formula & space group & system & method & remark & result & experiment \\
\hline
4H-Cu & P63/mmc & (0001) surface, 14.7 Å film & MS2 & - & near-Fermi-level density of states (DOS, window half-width ≈ 0.2 eV) 0.340 states/eV per atom & - \\
zinc silicon nitride & R$\bar{3}$m & - & PET-OMat-S (machine-learned potential) & without LO-TO splitting & highest phonon wavenumber at q = 0 (without LO–TO splitting) 709 cm^-1 & - \\
Mg2Hg3(AsO4)2 & P-1 & - & r²SCAN+rVV10 & - & volume per atom 14 Å³/atom & - \\
potassium metasilicate & C2/m & - & r²SCAN+rVV10 & - & mass density 2.54 g/cm3; energy relative to competing phases 130 meV atom⁻¹; crystal binding energy relative to isolated atoms 4.99 eV atom⁻¹ & K2SiO3 (orthorhombic): density 2.417 g/cm³ \\
scandium monotelluride & Fm$\bar{3}$m & - & r²SCAN+rVV10 & - & mass density 5.70 g/cm3; energy relative to competing phases 76 meV atom⁻¹; crystal binding energy relative to isolated atoms 4.65 eV atom⁻¹; DOS at the Fermi level 0.73 per eV per atom & ScTe (hexagonal, P63/mmc): density 5.65 g/cm³ (298 K) \\
K$_{2}$Fe$_{4}$O$_{7}$ & P$\bar{3}$1m & - & r²SCAN+U fit to orders & - & spin-wave bandwidth (total-energy mapping method) 122 meV; Weiss constant from a fit to ordered spin states -1140 K; spin-wave velocity v$_{sw}$ from exchange constants fitted to different magnetic orders 30.0 km/s; mean-field Néel temperature T_N from energy mapping 1062 K & - \\
Ba$_{3}$PbSe$_{4}$ & Pm$\bar{3}$m & - & PBEsol & - & mean electronic dielectric constant ε$_{∞}$ 7.869; n$_{∞}$ (orientational average) 2.805; refractive index difference n$_{e}$ − n$_{o}$ 0.000 & - \\
Na3CoF6 & P21/c & - & r²SCAN+U & - & ΔE$_{f}$ -2.7 eV atom⁻¹ & - \\
Li2FeO2 & P-3m1 & - & revTPSS & - & near-Fermi-level density of states (DOS, window half-width ≈ 0.2 eV) 0.286 states/eV per atom; electron spin polarization in an energy window around E$_{F}$ -100 %; maximum local spin moment 3.550 Bohr magnetons & - \\
ordered Sc$_{0.5}$In$_{0.5}$N & R3m & - & r²SCAN0 & - & calculated band gap 3.3 eV & - \\
La2HgO2S2 & P42/nmc & - & HSE06 & - & calculated minimum direct energy gap 2.66 eV; calculated energy gap including spin-orbit interaction 2.63 eV; mass density 6.58 g/cm3; energy relative to competing phases 28 meV atom⁻¹ & - \\
ordered Ba$_{0.5}$Ca$_{0.5}$ZrO$_{3}$ & Pmm2 & on the lattice of BaSrZr2O6 & rSCAN & - & calculated smallest direct gap 4.053 eV & - \\
chromium monoselenide & P4$_{2}$/mmc & - & HSE06 & - & calculated minimum direct energy gap 1.99 eV & - \\
ZrMo$_{3}$Tc$_{4}$ & Im$\bar{3}$m & - & PBEsol & - & ΔE$_{f}$ 0.0 eV atom⁻¹ & - \\
NaCdSi & P4/nmm & - & PBEsol & - & lowest ω$_{opt}$(Γ) (< 0 if imaginary) 84.18 cm^-1; phonon contribution to the basal-plane electrical resistivity at room temperature 12.43 μΩ cm; phonon-limited resistivity along the c axis at room temperature 51.16 μΩ cm; EPC constant λ 0.316; mean free path l$_{e}$ of conduction electrons at room temperature 11.22 nm & - \\
elemental iron & Fm$\bar{3}$m & - & r2SCAN & doubtful & calculated band gap 0.0 eV & Fe (phase not stated): band gap 0 eV (a metal, no gap) \\
c-boron monoarsenide & - & -0.8% biaxial strain in the (111) plane & PBEsol on HSE06 bands + SOC & - & spherically averaged electron mobility μ$_{n}$ (300 K) 1332 cm²/Vs; 300 K electron mobility averaged within the strain plane 1289 cm²/Vs; 300 K electron mobility, perpendicular to the plane of strain 1419 cm²/Vs; hole mobility μ$_{h}$ at room temperature (averaged over directions) 2912 cm²/Vs; average μ$_{h}$ in the strain plane at room temperature 3666 cm²/Vs; mobility of holes along the normal to the strained plane at room temperature 1406 cm²/Vs & - \\
K$_{2}$Na$_{7}$Lu$_{3}$Si$_{6}$O$_{21}$ & P6$_{3}$/m & - & a learned potential, quasi-harmonic to first order, on a structure that the potential relaxed and DFT didn't & - & thermal expansion coefficient along the c axis at room temperature from a machine-learned potential 7.9 ×10⁻⁶ K⁻¹ & - \\
BaPd$_{2}$Ge$_{2}$ & I4/mmm & - & r2SCAN & - & ΔE$_{f}$ -0.7 eV atom⁻¹ & - \\
Na$_{2}$TeCl$_{6}$ & R$\bar{3}$ & - & r²SCAN+rVV10 & - & mass density 2.72 g/cm3; energy relative to competing phases 7 meV atom⁻¹; crystal binding energy relative to isolated atoms 2.80 eV atom⁻¹ & - \\
xieite (ferrous chromite) & - & - & r²SCAN+U & - & mass density 5.55 g/cm3 & FeCr2O4 (spinel, Fd-3m): density 5.055 g/cm³ (calculated from cell) \\
HfSiC$_{2}$ & R3m & -1.2% biaxial strain in the (0001) plane & SCAN & doubtful & electron band mass 0.60 mₑ & - \\
Ca3SnN & Pm-3m & - & PW91 & - & calculated band gap 0.0 eV & - \\
MnRuBr6 & P-31m & - & r²SCAN+U & - & mass density 4.27 g/cm3 & - \\
Ga$_{2}$AlP$_{2}$Sb & P3m1 & - & PBEsol & - & arithmetic mean of the Voigt and Reuss shear moduli 39.38 GPa; Young's modulus (Voigt–Reuss–Hill average) 99.57 GPa; C11 128.0 GPa; C12 45.39 GPa; C13 35.88 GPa; C33 143.4 GPa & - \\
Cu$_{4}$Al(10$\bar{1}$1) slab & R$\bar{3}$m & 6.8 Å film & r2SCAN & - & calculated band gap 0.0 eV & - \\
NaCo3F7 & C2/c, No. 15 & - & PBE+U & - & total magnetic moment per atom 0.8 μB/atom & - \\
LiScS$_{2}$ & R$\bar{3}$m & -2% biaxial strain in the (0001) plane & HSE06 & - & calculated band gap 2.2 eV & - \\
CdPbS$_{2}$ & P$\bar{4}$m2 & - & HSE06@PBE & - & calculated band gap 1.8 eV & - \\
LiAlP$_{2}$S$_{6}$ & P$\bar{3}$1c & - & HSE06 & - & calculated band gap 3.7 eV & - \\
BaGaSnH & P-3m1 & - & evGW0 from PBE & - & smallest direct gap from eigenvalue self-consistent GW0 0.53 eV & - \\
SnICl & P4/nmm & - & HSE06 & - & calculated band gap 2.9 eV & - \\